Calculated properties

[r2SCAN+U+rVV10] monoclinic Fr₃TiCl₆ [C2/c, no. 15]: site moments (Ti) = 0.84 μB
[r2SCAN+rVV10] HgTaSe2 [P-6m2]: site moments (Ta) = 0.35 μB